Task: estimate the DFT-r2SCAN result for Y3Ga2Al3 in Cmcm.
Answer: DOS(E_F) 0.46 per eV per atom

Q: What does DFT-r2SCAN give for Mg3NiRh2Sn3 in P-62m?
A: The DOS(E_F) is 0.37 per eV per atom.